FeCuGa2 (P4/mmm) | DFT (PBEsol) | local orbital moment on the most magnetic species 0.072 μB
orthorhombic Co<sub>2</sub>PdPt (Pmmm) | SOGGA | local orbital moment on the most magnetic species 0.076 μB